Computed values

HSE06 run on α-aluminum(III) oxide, Hf replacing Al neighboring Hf replacing Al (remark: some electrons of Hf_Al–Hf_Al(-3) may be the host's own; shallow levels aren't counted) finished: lowest charge at which the defect is stable = -3 e
r2SCAN and r2SCAN+rVV10 run on Cs₂Au₂Se₃ (cesium gold selenide) (#15) finished: highest infrared-active longitudinal optical mode frequency = 247 1/cm
r2SCAN run on Ti₂CuAl₉ intermetallic (#164) finished: mean density of states in a window of roughly ±0.4 eV centred on EF = 0.385 states/eV per atom
r2SCAN run on BaP2O6 (P21/c) finished: frequency of the most intense IR-active phonon = 1023 1/cm, IR intensity of the most intense mode = 895 km/mol, total IR intensity = 6195 km/mol, highest infrared-active longitudinal optical mode frequency = 1311 1/cm